DFT results

Pd$_{5}$Ca$_{6}$ in Immm, orthorhombic by r2SCAN → shortest Ca–Pd distance 2.99 Å